DFT (r2SCAN) gives Pd₂CuAg₆ (C2/m) an elastic constant (C44) of 54.0 GPa, an elastic constant (C55) of 30.7 GPa, an elastic constant (C66) of 52.6 GPa, an elastic constant (C15) of 16.3 GPa, an elastic constant (C25) of 1.5 GPa and an elastic constant (C35) of -19.3 GPa.

DFT (r2SCAN) predicts that CaPd₄Zn₂Al (R3̄m) has a bulk modulus of 80 GPa.

r2SCAN+rVV10 predicts that a hexagonal V₂AlC (0001)/layered LiNbO₂ (0001) junction has a shortest distance across of 3.03 Å and an interface dipole of 3.26 eV.

r2SCAN+rVV10 predicts that LiMg₃Pd₃GeSb₂ (Imm2) has a bulk modulus of 91 GPa.

r2SCAN+rVV10 gives Ba₂HgBiP (P2₁/m) a formation energy of -1.0 eV per atom.

r2SCAN+rVV10 predicts that C14H9Cu2N5S2 (P-1) has an electrons per atom (filled shells, Cu 3d) of 9.7, a band centre from the valence band top (filled shells, Cu 3d) of -1.50 eV, an electrons per atom (filled shells, C 2p) of 2.5, a band centre from the valence band top (filled shells, C 2p) of -6.11 eV, an electrons per atom (filled shells, N 2p) of 3.5 and a band centre from the valence band top (filled shells, N 2p) of -5.83 eV.

DFT (r2SCAN) predicts that Fe₄CoAl₂ (R3̄m) has a net magnetic moment of 1.5 μB per atom.

r2SCAN+rVV10 gives BaSnSb (P6̄m2) a states at the Fermi level of 0.45 per eV per atom.

r2SCAN with HSE06 band edges predicts that a substitutional P impurity at the C site in Mg₂B₂₄C (P4̄n2) (in the growth regime where the defect forms most readily) has a formation energy with Fermi level at valence band top (charge +1) of -0.44 eV and a formation energy with Fermi level at valence band top (charge 0) of 2.90 eV.

hybrid DFT (HSE06) gives CsKLi₂ZrS₄ (P2) (remark: doubtful) a mean electron effective mass of 1.31 electron masses.

r2SCAN+rVV10 gives the (101̄1) surface plane of CsYbS₂ (R3̄m) (half a layer of Cs termination above S) a moment within spheres of topmost atoms (Yb) of 0.74 μB.

DFT (r2SCAN) gives Ni₃ZnSi₄As (C2/c) a formation energy of -0.3 eV per atom.